{"formula": "cubic CdS (100)/tetragonal AlGaAs2 (001) [zincblende (100)], lattice match 4", "xc": "r²SCAN+rVV10 with dielectric-dependent hybrid r²SCAN band edges", "remark": "not checked against measurements", "valence band step from AlGaAs2 to CdS [eV]": -1.32, "conduction band step from AlGaAs2 to CdS [eV]": -0.57}
{"formula": "WTi2O6", "sg": "C222, orthorhombic", "case": "Sc_W defect, 1-in-4 replacement", "xc": "PBEsol", "substitution energy E_sub [eV]": -6.12}
{"formula": "Ca3BCNCl2", "sg": "Pnma, orthorhombic", "xc": "r2SCAN", "frequency of the strongest IR mode [cm-1]": 1555, "IR intensity of the most intense mode [km/mol]": 2508, "total infrared intensity [km/mol]": 5949, "highest polar LO phonon frequency [cm-1]": 1626}
{"formula": "KNaLiSb", "sg": "R3m, rhombohedral", "xc": "MACE-MPA-0 (machine-learned potential)", "lowest q = 0 optical phonon frequency ν_opt (minus sign if imaginary) [cm-1]": 83.88}
{"formula": "UVB4", "sg": "Pbam, orthorhombic", "xc": "r2SCAN", "net spin moment [μ_B/atom]": 0.00}
{"formula": "MgYScPt2", "sg": "F222", "xc": "PET-MAD-S 1.6 (machine-learned potential)", "cell volume per atom [Å^3/atom]": 20.7}
{"formula": "C7H5CaNO5", "sg": "P21/c", "xc": "HSE06", "computed smallest direct gap [eV]": 5.12, "computed band gap with SOC [eV]": 5.12}
{"formula": "Sr6V9O2S22", "sg": "P-1, triclinic", "xc": "r2SCAN", "computed smallest direct gap [eV]": 0.37}
{"formula": "Ba2NdRuO6", "sg": "C2/m, monoclinic", "case": "(100)-oriented surface, terminated by 2 O over NdRu, from the bulk band edges", "xc": "HSE06", "remark": "4f levels left out", "surface ionization potential [eV]": 5.48}
{"formula": "Y3NbO7", "sg": "Cmcm, orthorhombic", "case": "+2.4% equibiaxial strain in (001), other strain components zero", "xc": "HSE06", "computed electronic band gap [eV]": 4.42}
{"formula": "cubic boron arsenide", "xc": "r2SCAN", "⟨ε_static⟩": 9.4, "average polar optical phonon (POP) energy [meV]": 87, "mean phonon energy [meV]": 55}
{"formula": "AgZn3InS5", "sg": "P1, triclinic", "case": "mobile electrons", "xc": "r²SCAN+SOC", "S at carrier concentration 1e+18 cm⁻³ and T = 300 K [μV K⁻¹]": -282, "S at carrier concentration 1e+19 cm⁻³ and T = 300 K [μV K⁻¹]": -113, "S at carrier concentration 1e+20 cm⁻³ and T = 300 K [μV K⁻¹]": -30}